DFT results

At the DFT-PBEsol level, TaNb4C5 (space group P-6m2) shows a unit cell volume of 113.4 Å³, a number of atoms in the cell of 10 and a volume per atom of 11.34 Å³. According to SevenNet-l3i5 (machine-learned potential), Ca2In2O5 (space group I4/mmm) has a unit cell volume of 282.7 Å³ and a number of formula units Z of 2. At the r²SCAN+rVV10 level, LiLaPo2 (space group P-3m1) shows a cell volume (Z = 1) of 134.5 Å³. According to MACE-MPA-0+D3(BJ) (machine-learned potential), In5P2As3 (space group R3m) has a cell volume V (hexagonal axes) of 826.8 Å³ and a number of atoms in the cell of 30. At the DFT-r2SCAN level, Ca2CuAl4Ge2 (space group I4/mmm) shows a cell volume (18 atoms) of 349.7 Å³. According to DFT (LDA), ScVFe2C (space group P4/mmm) has a unit cell volume (5 atoms) of 55.82 Å³. At the DFT-PBEsol level, La3FeAl2O9 (space group Cmmm) shows a conventional cell volume (Z = 2) of 324.5 Å³ and a volume per atom of 10.82 Å³. According to DFT-HSE06, AlB2P3 (space group P3m1) has a unit-cell volume of 85.68 Å³ and a number of formula units Z of 1.